DFT results

Q: What does r2SCAN with HSE06 band edges give for Mo replacing vanadium (Mo(V)) in AlO9V3 (C2/c) (site 8f at 0.12 0.1 0.18)?
A: The zero phonon line (hole capture at charge 0) is 3.01 eV, the relaxation energy (hole capture at charge 0) is 0.48 eV, the mean phonon energy (hole capture at charge 0) is 100 meV and the emission peak if radiative (hole capture at charge 0) is 2.53 eV.

Task: estimate the r2SCAN+U result for AcNp3O12Rb4 (C2/m).
Answer: nearest neighbours (Np–O) 1.94 Å, nearest neighbours (Ac–O) 2.43 Å and nearest neighbours (Rb–O) 3.11 Å

Q: What does r2SCAN give for AgSSeY (P21)?
A: The formation energy is -1.5 eV/atom.

Q: What does r2SCAN give for Cu2Pt5Rh (Pbam)?
A: The field gradient Vzz (Cu) is -0.13 ×10²¹ V/m², the field gradient's asymmetry (Cu) is 0.27, the quadrupole coupling size (Cu) is 0.710 MHz and the highest NQR line (Cu) is 0.359 MHz.

Q: What does r2SCAN give for CoRhGe (Cmcm)?
A: The density is 9.92 g/cm³, the cohesive energy is 4.94 eV/atom and the states at Fermi level is 0.565 per eV per atom.

Q: What does r2SCAN shifted to the HSE06 gap give for Li4STe (P4/mmm)?
A: The refractive index at 589 nm (across c) is 2.15 and the refractive index at 589 nm (along c) is 2.18.

Task: estimate the r2SCAN+rVV10 result for O13Te5Tm2 (P-1) (remark: 4f moments left out).
Answer: magnetic moment 0.0 μB/atom

Q: What does r2SCAN+rVV10 give for the rhombohedral Ga2O3(0001)/hexagonal Co(0001) interface (remark: this method missed its lab check)?
A: The static permittivity of the film's bulk crystal along the normal is 17.9 and the electronic permittivity of the film's bulk crystal along the normal is 3.95.

Task: estimate the r2SCAN+rVV10 with HSE06 band edges result for a film of CaF2-type NiSi2(111) on cubic BAs(110) (remark: this method failed a lab check: a barrier's change between two metals on one substrate).
Answer: electron barrier 1.42 eV and hole barrier 0.338 eV

Task: estimate the HSE06 result for Pb4STe3 (P4/mmm).
Answer: computed least direct gap 0.55 eV and computed band gap with spin-orbit coupling 0.00 eV

Q: What does r2SCAN give for Cu3Sb4Y3 (110) (I-43d) (a half layer of Sb termination above YCu)?
A: The filled surface states above valence top is 0.16 eV, the empty surface states below conduction bottom is 0.11 eV and the tensile surface stress averaged over directions is 1.5 N/m.

Task: estimate the r2SCAN result for PdPtSn (P63/mmc).
Answer: field gradient Vzz (Pd) -3.46 ×10²¹ V/m², field gradient's asymmetry (Pd) 0.00, quadrupole coupling size (Pd) 55.3 MHz, highest NQR line (Pd) 16.6 MHz, field gradient Vzz (Sn) 16.3 ×10²¹ V/m² and field gradient's asymmetry (Sn) 0.00

Q: What does r2SCAN give for As4Ca3Si2 (141) (P21/c) (3 Si termination above Si)?
A: The tensile surface stress averaged over directions is 0.4 N/m.

Task: estimate the HSE06 result for Ca3MgF8 (Pm-3m).
Answer: hole mass (harmonic mean over directions) 1.990 m_e

Q: What does r2SCAN+U give for KNpO4Rb (I4mm)?
A: The mean Bader basin volume (Rb) is 25.4 Å³, the mean Bader basin volume (K) is 20.6 Å³, the mean Bader basin volume (Np) is 13.9 Å³ and the mean Bader basin volume (O) is 16.3 Å³.

Task: estimate the strained cells' stresses (r2SCAN) result for LaNa6Sb3 (R-3m).
Answer: longitudinal modulus, as AMSET was given it 57 GPa